Computed values

Task: estimate the r2SCAN result for Ti3PtN (R-3c).
Answer: colour CIELAB (L*) 75, colour CIELAB (a*) -1, colour CIELAB (b*) 3 and colour CIELAB (C*) 3

Task: estimate the r2SCAN+U result for CaCu3Ga2Ru2O12 (C2/m, No. 12).
Answer: calculated band gap 0.58 eV

Q: What does r2SCAN+rVV10 give for Zr6SnPb (P-6m2, No. 187) (1 + 1 superlattice) (remark: doubtful: it includes the strain energy of another functional's geometry)?
A: The formation energy is -0.32 eV per atom.

Q: What does r2SCAN+rVV10 give for NdTe2Se (Cmcm)?
A: The mean Bader charge (Nd) is 1.81 e, the mean Bader charge (Te) is -0.27 e and the mean Bader charge (Se) is -1.28 e.

Task: estimate the r2SCAN with HSE06 band edges result for a Zr_i center in ordered Hf0.75Zr0.25O2 (P-1, No. 2) (in the growth that favours it most) (remark: further charges may be stable).
Answer: formation energy with Fermi level in mid gap 1.17 eV

Q: What does r2SCAN give for Ca2MgPd4Sb3 (P-4m2, No. 115)?
A: The formation energy is -0.81 eV per atom.

Q: What does r2SCAN+rVV10 give for Mg2Ti(CN2)N2 (P63/mmc)?
A: The volume is 9.9 Å³ per atom.

Q: What does r2SCAN give for SrSmCrRuO6 (P2_1, No. 4) (remark: 4f moments left out)?
A: The largest atomic moment is 2.27 μB, the magnetisation is 0.00 T and the lead of parallel spins over the best other order is -50 meV per magnetic atom.

Task: estimate the r2SCAN+rVV10 result for melt-quenched amorphous YSiO (atomic ratio Y:Si:O = 18.2:18.2:63.6) (remark: a learned potential made the glass).
Answer: Cahill-Pohl minimum thermal conductivity at 300 K 1.0 W/(m K), Cahill-Pohl minimum thermal conductivity at high temperature 1.2 W/(m K), longitudinal speed of sound 5.67 km/s and transverse speed of sound 3.04 km/s

Task: estimate the r2SCAN result for Sc4Ir5In (P4/mmm, No. 123).
Answer: width of hyperbolic range 0.00 eV and mean interband ε2 from 800 to 2500 nm 59

Q: What does r2SCAN+rVV10 give for Fr2LiEuCl6 (Fm-3m, No. 225)?
A: The volume is 29.2 Å³ per atom.

Q: What does r2SCAN give for La2NiCu3Sb4 (P-4m2, No. 115)?
A: The permittivity at 633 nm (ε1) is -2.0 and the permittivity at 633 nm (ε2) is 20.

Task: estimate the r2SCAN result for CaAuZn5 (Pnma, No. 62).
Answer: states at the Fermi level 0.16 per eV per atom

Task: estimate the r2SCAN+U result for UV(BO3)2 (R-3, No. 148).
Answer: calculated least direct gap 0.90 eV

Q: What does r2SCAN give for a MgRh6Al5(100) slab (Immm, No. 71) (terminated by MgRh6Al5 over MgRh6Al5)?
A: The surface energy is 2.15 J/m².

Task: estimate the r2SCAN result for a BaSr2Au6(10-10) slab (P6/mmm, No. 191) (7.1 Å film).
Answer: surface energy 0.81 J/m²

Task: estimate the r2SCAN + SOC result for Cs3HgZn2F9 (P-3m1, No. 164).
Answer: r2SCAN gap with the coupling 2.68 eV

Task: estimate the r2SCAN + SOC result for CaGaGe (P6_3/mmc, No. 194) (remark: The undoped crystal's own electrons and holes change the coefficient by 10 μV/K or more up to 10²¹ per cm³ at 300 K, up to 10²¹ at 600 K and up to 10²¹ at 900 K, and the second set's often at heavier doping and lower temperature too. Those values, of which some even have their sign reversed, hang on the overlap, and on giving electrons and holes the same relaxation time. r2SCAN can close a real gap. HSE06 gives these bands no gap).
Answer: undoped Seebeck coefficient (a, 300 K) -14 μV/K, undoped Seebeck coefficient (a, 600 K) -32 μV/K, undoped Seebeck coefficient (a, 900 K) -44 μV/K, undoped Seebeck coefficient (c, 600 K) -35 μV/K and undoped Seebeck coefficient (c, 900 K) -42 μV/K

Task: estimate the r2SCAN result for V3CoNi4 (I4/mmm, No. 139).
Answer: states at the Fermi level per eV per atom of its element (V 3d) 0.86, states at the Fermi level per eV per atom of its element (Co 3d) 0.47 and states at the Fermi level per eV per atom of its element (Ni 3d) 0.40

Task: estimate the SevenNet-l3i5 (machine-learned potential) result for SrAgO2 (P4/mmm) (+0.8% uniaxial strain along [001]).
Answer: energy relative to the unstrained cell 0.365 meV/atom and uniaxial stress, positive in tension 0.939 GPa

Task: estimate the r2SCAN+rVV10 with HSE06 band edges result for Ni on Mg's site in Mg2HgTe3 (Cc) (site 4a at 0 0.08 0).
Answer: transition level above valence band (+1/0) 0.25 eV, transition level below conduction band (+1/0) 1.83 eV, transition level above valence band (0/-1) 1.38 eV and transition level below conduction band (0/-1) 0.69 eV

Task: estimate the r2SCAN result for defect chalcopyrite CoGa2S4 (at 300 K).
Answer: lattice thermal conductivity 17 W/(m K), isotopically pure lattice thermal conductivity 17 W/(m K), lattice thermal conductivity in 100 nm grains 7.2 W/(m K), lattice thermal diffusivity 9.5 mm²/s, isochoric heat capacity 1.78 MJ/(m³ K) and heat capacity weighted anharmonic linewidth percent of frequency 0.60

Task: estimate the r2SCAN+U+rVV10 result for MnAu2Cl8 (C2/c, No. 15).
Answer: mean spins with what they induce (Mn) 5 μB

Task: estimate the r2SCAN+rVV10 result for Sr3Bi4 (Cmcm, No. 63).
Answer: permittivity at 633 nm (ε1) 1.7 and permittivity at 633 nm (ε2) 22

Q: What does r2SCAN+rVV10 give for KPbPS4 (P2_1/m, No. 11)?
A: The energy above hull is 0.0 meV/atom, the cohesive energy is 3.66 eV/atom, the density is 3.81 g/cm³ and the formation energy with spin-orbit coupling is -0.785 eV/atom.
In the lab, KPbPS4 (orthorhombic) shows a density of 3.665 g/cm³ (single crystal, calculated from lattice parameters, X-ray).

Q: What does r2SCAN give for Ca2Rh3IrSi4 (P-4m2, No. 115)?
A: The states at Fermi level with spin-orbit coupling is 0.43 per eV per atom and the cohesive energy with spin-orbit coupling is 5.45 eV/atom.

Task: estimate the MACE-MPA-0+D3(BJ) (machine-learned potential) result for SrCa2Al4O9 (R32).
Answer: volume 10.6 Å³ per atom

Task: estimate the r2SCAN result for MnPdGa2 (P4/mmm, No. 123).
Answer: density of states within about 0.2 eV of the Fermi level 0.457 states/eV per atom, mean Fermi velocity 4.776 10⁵ m/s, spin polarisation near the Fermi level 21.34 % and largest spin moment on one atom 3.047 μB

Q: What does r2SCAN give for the Al_Y–Ca_Y complex in cubic Y2O3 (remark: the host may rearrange around Al_Y–Ca_Y(+1))?
A: The binding energy (positive if they attract) (Al_Y(+2) + Ca_Y(-1) → Al_Y–Ca_Y(+1)) is 0.77 eV.

Q: What does r2SCAN give for the Ba_Hf–Nb_Hf complex in m-HfO2?
A: The binding energy (positive if they attract) (Ba_Hf(-2) + Nb_Hf(+1) → Ba_Hf–Nb_Hf(-1)) is 0.69 eV, the binding energy (positive if they attract) (Ba_Hf(-2) + Nb_Hf(0) → Ba_Hf–Nb_Hf(-2)) is 0.26 eV and the binding energy (positive if they attract) (Ba_Hf(-2) + Nb_Hf(-1) → Ba_Hf–Nb_Hf(-3)) is -0.25 eV.

Q: What does rVV10 give for W3Te5O (Cm, No. 8) (remark: doubtful)?
A: The electron effective mass is 0.74 electron masses.

Q: What does r2SCAN give for Ba7Sr4Ca (C2/m)?
A: The bulk modulus is 10 GPa.